Q: What does N12 give for In5GaAs2Sb4 (Cm)?
A: The unit cell volume (24 atoms) is 755.0 Å³.

Task: estimate the DFT (PBE) result for w-indium nitride.
Answer: unit cell volume (Z = 2) 64.46 Å³

Task: estimate the r2SCAN meta-GGA result for NdMo$_{6}$As$_{2}$S$_{6}$ (R-3, no. 148).
Answer: unit-cell volume (hexagonal axes) 855.9 Å³ and number of atoms in the cell 45

Q: What does DFT (PBEsol) give for PbSi$_{7}$ (R3, no. 146)?
A: The unit cell volume (hexagonal axes, Z = 3) is 471.9 Å³.

Task: estimate the r2SCAN+rVV10 result for TlCrO$_{2}$ (P2$_{1}$/m, no. 11).
Answer: unit cell volume (16 atoms) 251.8 Å³

Task: estimate the DFT (PBEsol) result for Ta$_{2}$TiGe$_{3}$C$_{6}$ (P3m1, no. 156).
Answer: unit cell volume 153.7 Å³, number of formula units Z 1 and volume per atom 12.81 Å³

Q: What does r2SCAN meta-GGA give for Ge$_{9}$Sn$_{2}$Si (Cm, no. 8)?
A: The conventional cell volume (24 atoms) is 587.3 Å³.

Q: What does r2SCAN+D4 give for Cs2CaCdI6 (P-3m1)?
A: The volume of the unit cell is 440.8 Å³ and the number of atoms in the cell is 10.